Calculated properties

r2SCAN+U predicts that tetragonal RhNiTeO6 in P42nm, #102 has a theoretical direct band gap of 0.24 eV and a theoretical Eg (with SOC) of 0.18 eV.
PBEsol+DMFT at 600 K with a fixed double counting predicts that monoclinic ordered Sr0.5Ca0.5FeAs1.5P0.5 in Pm, #6 (double counting: fixed, bands: pbesol, kelvin: 600) has a magnetic-ion share of the DMFT DOS at the gap edge where that share is smaller (0 if gapless or if a wide band sets the gap) of 0.00 %.
r2SCAN+rVV10 gives monoclinic Bi4ScY2Ca in P2/m, #10 a Bi 6p-band center vs. EF (occupied states) of -1.64 eV.
r2SCAN+rVV10 with HSE06 band edges predicts that a zirconium substitutional on scandium (ZrSc) in orthorhombic Sc2TeS2 in Immm, #71 (defect formation energy minimized over growth conditions) (remark: further charges may be stable) has a formation energy for EF in the middle of the band gap of 0.10 eV.
DFT (r2SCAN) gives rhombohedral InPd3Sc4 in R-3m, #166 an E_form of -0.82 eV per atom.
DFT (r2SCAN) gives C49 ZrSi2 an E_form of -0.66 eV per atom. In the lab, it shows a formation enthalpy of -151.1 kJ/mol (orthorhombic).
DFT (r2SCAN) predicts that orthorhombic OsDyB2 in Pnma, #62 has a real part of the dielectric constant at a wavelength of 633 nm of 9.0 and an ε2 at 633 nm of 19.
DFT (PBEsol) predicts that CdIn2SiO6 in R-3 has a harmonic average of the effective mass of holes over crystal directions of 1.593 mₑ, a Hill-averaged shear modulus GH of 70.81 GPa, a VRH-averaged elastic modulus E of 184.8 GPa, a second-order elastic constant C11 of 309.9 GPa and a second-order elastic constant C12 of 144.2 GPa.
DFT (r2SCAN) predicts that a (001)-oriented surface of gasparite-(La) (LaAsO4) (outermost layer O, subsurface 2 O) has a filled surface-state level above Ev of 0.35 eV and an isotropic surface stress f (tensile positive) of 1.8 N/m.
r2SCAN+U predicts that monoclinic Pa2CoCeO8 in P2/m, #10 has an E_form of -3.45 eV per atom.
DFT (r2SCAN) gives monoclinic Hf2S3 in C2/m, #12 an elastic shear modulus of 55 GPa and a modulus of elasticity in tension of 137 GPa.
DFT (r2SCAN) predicts that cubic Zn8Ag5 in I-43m, #217 has an average partial charge on silver by Bader partitioning of -0.30 e and an average partial charge on zinc by Bader partitioning of 0.19 e.
r2SCAN+rVV10 gives a CsAu (110)/BaSnO3 (110) stack a work of interfacial separation of 1.10 J/m2, a shortest nearest-neighbour distance across the interface of 2.88 Å and an interface dipole potential of -2.07 eV.
hybrid DFT (HSE06) gives tetragonal BiSrBa in P4/nmm, #129 a largest sphere-integrated Sr moment magnitude of 0.20 Bohr magnetons.
r2SCAN shifted to the HSE06 gap predicts that tetragonal EuLi2SiSe4 in I-42m, #121 has a RI at 589 nm (polarization ⊥ c) of 2.28 and a refractive index for 589 nm light polarised parallel to the c-axis of 2.26.
r2SCAN+rVV10 predicts that a CuBr (100)/InGaAs2 (001) [zincblende (100)] stack, lattice match 3 has a smallest atom-to-atom distance between the two slabs of 2.28 Å.
DFT (r2SCAN) predicts that a (101)-oriented tetragonal Rh2SrGe2 surface in I4/mmm, #139 (outermost layer half a plane of Sr, subsurface Rh) has a surface energy σ of 1.40 J/m2.
DFT (r2SCAN) predicts that Mg5GaSn6 in Cmmm (remark: metallic, and in good metals electrons carry most of the heat) has a Pugh's ratio B/G of 5.38, a longitudinal elastic wave velocity (vl) of 3.43 km s⁻¹, a shear wave velocity of 1.33 km s⁻¹, a mean acoustic wave velocity of 1.50 km s⁻¹, a Debye temp. of 156 K and a minimum lattice thermal conductivity of 0.41 W/(m·K).
hybrid DFT (HSE06) predicts that rhombohedral Y2SeI2 in R-3m, #166 has a theoretical Eg of 0.00 eV.
DFT (r2SCAN) gives monoclinic Co7Li4O16 in P21, #4 a compression modulus of 120 GPa.
DFT (r2SCAN) gives orthorhombic CoCu2BaSe4 in Ama2, #40 a d ln M/d ln V of 0.88 and a B of 46.6 GPa.
r2SCAN+rVV10 predicts that an Ag3Sn (100)/ScAl3C3 (0001) stack has a shortest nearest-neighbour distance across the interface of 2.23 Å and an interface dipole potential of 2.34 eV.
DFT (r2SCAN) gives monoclinic UAg2K2S4 in C2/m, #12 an onset of opposite-spin states below the top of the valence band of 0.80 eV and a spin splitting between the conduction band edges of 0.76 eV.
DFT (r2SCAN) predicts that triclinic AgPtP2O8 in P-1, #2 has a ρλ product along the least favorable axis of 267 ×10⁻¹⁶ Ω m² and a spin polarization P of the electric current of -100 %.